Within HSE06 hybrid DFT, CaZn(SO4)2 (space group P-4n2) is found to have a unit cell volume (Z = 2) of 341.5 Å³.
Si7Sn9 (space group P3m1) was studied in DFT (PBEsol), where its volume of the unit cell (16 atoms) equals 441.9 Å³ and its volume per atom equals 27.62 Å³.
CHfNTi (space group P3m1) was studied in SevenNet-l3i5 (machine-learned potential), where its volume of the conventional unit cell equals 44.82 Å³ and its number of atoms in the cell equals 4.
Within r²SCAN+rVV10, CdFrGdSe3 (space group Cmcm) is found to have a cell volume of 772.1 Å³ and a number of atoms in the cell of 24.
Within r2SCAN meta-GGA, Ni15BeSi24 (space group P3m1) is found to have a unit-cell volume of 512.0 Å³ and a number of atoms in the cell of 40.
SSeSn (space group P2/m) was studied in DFT-LDA, where its volume of the conventional unit cell equals 138.6 Å³ and its number of atoms in the cell equals 6.
Within r2SCAN meta-GGA, Mn2NiPtSb2 (space group I-42d) is found to have a unit cell volume of 445.0 Å³, a number of formula units Z of 4 and a volume per atom of 18.54 Å³.
Within PBE+U, Cu3Fe4LaO12 (space group Im-3) is found to have a unit-cell volume of 422.8 Å³ and a number of formula units Z of 2.